First-principles data

Compound  Symmetry  System  Theory  Result
TlCo2PaO6  Cmcm, #63  -  r²SCAN+U  closest Co–O contact distance 1.77 Å; closest Pa–O contact distance 2.14 Å; closest Tl–O contact distance 2.83 Å
MgB2GeO6  R-3, #148  +4.5% [1-100]/[0001] shear strain  GGA-PBEsol  reciprocal of the direction-averaged inverse hole effective mass 1.498 m_0; E(ε) − E(0) 3.929 meV/atom; τ 3.187 GPa